Sn2PdSrSi in I4mm, #107 was studied in GGA-PBEsol, where its elastic constant C33 equals 110.8 GPa, its elastic constant C44 equals 36.20 GPa, its Poisson's ratio (Hill average) equals 0.324, its longitudinal speed of sound in a polycrystal equals 4.128 km/s, its transverse speed of sound in a polycrystal equals 2.108 km/s and its elastic Debye temperature equals 247.5 K.
Within r²SCAN with HSE06 band edges, a Cu vacancy defect in NbTaCu6Se8 in F-43m, #216 is found to have a unpaired electrons (charge 0) of 1 and a unpaired electrons (charge -1) of 0.00.
Within r²SCAN+rVV10, Cd2AuInSe2S2 in Cm is found to have a bulk modulus of 44 GPa.
Within DFT-LDA, Al6MnSi2 in P-62m, #189 is found to have a calculated band gap of 0.0 eV.
Within r²SCAN+U and HSE06, FeCuAgF6 in C2/c, #15 is found to have a strongest infrared line of 403 cm-1, a strongest infrared line's intensity of 494 km/mol, a total infrared intensity of 2197 km/mol and a highest polar longitudinal frequency of 577 cm-1.
Sn2In3Rh6B2 in P-62m, #189 was studied in r²SCAN, where its absorption of a small sphere in water (400 to 700 nm) equals 16 μm²/μm³ and its absorption of a small sphere in water (700 to 1350 nm) equals 6.6 μm²/μm³.
Within r²SCAN with spin–orbit coupling, Co2FeZr in R-3m, #166 is found to have a spin magnetisation of 0.97 T.
AuLaOS in Cmme, #67 was studied in r²SCAN, where its gap slope with pressure equals -16.2 meV/GPa, its calculated gap slope with log volume equals 1.33 eV, its calculated least direct gap slope with log volume equals 0.93 eV and its hydrostatic bulk modulus equals 82.1 GPa.
Bi2MgSr2 in Cmc2_1, #36 was studied in r²SCAN, where its lowest optical phonon at the zone centre (negative if imaginary) equals 46.56 cm⁻¹, its mean lattice thermal conductivity at 300 K equals 1.500 W/(m K) and its mean lattice thermal conductivity at 300 K with a single isotope of each element equals 1.506 W/(m K).
Within r²SCAN shifted to the HSE06 gap, Ag2AcBSe4 in I222, #23 is found to have a calculated onset above band gap of 1.37 eV, an onset of direct absorption at 10 per μm of 2.65 eV, a direct absorption at 589 nm of 0.64 per μm and an efficiency of an ideal solar cell 0.5 μm thick by direct absorption of 9.2 %.
SnPtF6 in C2/m, #12 was studied in r²SCAN+rVV10, where its formation energy equals -2.0 eV/atom.
SnTi2CaO6 in P2_1/m, #11 was studied in r²SCAN, where its density equals 5.01 g/cm³, its energy above competing phases equals 112 meV/atom and its cohesive energy equals 6.07 eV/atom.
An O vacancy defect in ilmenite-type zinc metatitanate in R-3, #148 was studied in r²SCAN with HSE06 band edges (remark: further charges may be stable), where its unpaired electrons (charge +2) equals 0.00, its unpaired electrons (charge 0) equals 0.00 and its unpaired electrons (charge -1) equals 1.
Within r²SCAN, Zn11PtCa in C2/m, #12 (remark: metallic, and in good metals electrons carry most of the heat) is found to have a bulk over shear modulus of 2.53, a longitudinal sound speed of 4.23 km/s, a transverse sound speed of 2.15 km/s, a mean sound speed of 2.41 km/s, a Debye temperature of 288 K and a minimum lattice thermal conductivity of 0.76 W/(m K).
Within r²SCAN, MgCu3Rb2F12 in R-3m, #166 is found to have a volume of 14 Å³/atom.
Au3Pd12Sb in P4/mmm, #123 was studied in r²SCAN, where its hydrostatic bulk modulus equals 172 GPa.
Within r²SCAN, Al4Ti2NiRh in Imm2, #44 is found to have a volume of 14 Å³/atom.
Within MS2, Na2MoO4 in Fd-3m is found to have a formation energy of -2.1 eV/atom. As measured, it has a formation enthalpy of -368 kcal/mol, or -2.28 eV/atom (298 K).
Within r²SCAN, CaSrSi2P4 in I-4, #82 is found to have a calculated band gap of 1.6 eV.
A Ca-on-Ag antisite in BiAgCa in P6_3mc, #186 was studied in r²SCAN+rVV10 with HSE06 band edges, where its transition level above valence band (+1/0) equals 0.12 eV and its transition level below conduction band (+1/0) equals 0.00 eV.
an InP/Al0.3125In0.6875P heterostructure on a (001) In0.5625Al0.4375P substrate was studied in HSE06 with spin–orbit coupling, where its electron barrier from the first layer into the second equals 0.452 eV, its hole barrier from the first layer into the second equals 0.250 eV, its calculated first layer's gap equals 1.42 eV and its calculated second layer's gap equals 2.12 eV.
In4AuPtSr2 in Amm2, #38 was studied in r²SCAN, where its permittivity at 633 nm (ε1) equals 0.15 and its permittivity at 633 nm (ε2) equals 17.
silver gallium germanium sulfide (AgGaGeS4) in I-4, #82 was studied in r²SCAN, where its nearest neighbours (Ge–S) equals 2.23 Å, its nearest neighbours (Ga–S) equals 2.29 Å and its nearest neighbours (Ag–S) equals 2.55 Å.
A silicon divacancy (Vac(Si)–Vac(Si)) in 4H-carborundum in P6_3mc, #186 was studied in r²SCAN (remark: v_Si–v_Si(-3) can rearrange into a lower defect; the host may rearrange around v_Si–v_Si(-3); v_Si–v_Si(-4) can rearrange into a lower defect; v_Si–v_Si(-4) may not be converged), where its transition level above valence band (-3/-4) equals 2.59 eV.
Within r²SCAN, Y6MgIn in P4/mmm is found to have a permittivity at 633 nm (ε1) of -6.7 and a permittivity at 633 nm (ε2) of 13.
Within r²SCAN+U, SrFeF4 in I4/mcm is found to have an energy above hull of 58 meV/atom and a density of 4.12 g/cm³.
orthorhombic SrZrO3(101)/cubic Si(100) was studied in r²SCAN+rVV10, where its shortest distance across equals 1.69 Å and its interface dipole equals -1.94 eV.
Within r²SCAN+rVV10 with HSE06 band edges, substitutional In on the Cd site in CdAg2GeTe2Se2 in C2, #5 (in the growth that favours it most) is found to have a formation energy with Fermi level at valence band top (charge +1) of -0.10 eV and a formation energy with Fermi level at valence band top (charge 0) of 0.69 eV.
Within r²SCAN+D3(BJ), C5P4 in R3c, #161 (at 0.5 GPa) is found to have a lowest optical phonon at the zone centre (negative if imaginary) of 37.18 cm⁻¹.
NiMnO2H2Cl2 in P3m1, #156 was studied in r²SCAN+U+rVV10, where its volume equals 13 Å³/atom.
Within PET-MAD-S 1.6 (machine-learned potential), AgPtTi in P4/nmm, #129 is found to have a formation energy of -0.6 eV/atom.
Within r²SCAN+rVV10, GaCuTeSe in R3m, #160 is found to have a vibrational free energy (50 K) of 24 meV/atom, a vibrational free energy (100 K) of 19 meV/atom, a vibrational free energy (298 K) of -41 meV/atom, a vibrational free energy (600 K) of -194 meV/atom and a vibrational free energy (1000 K) of -457 meV/atom.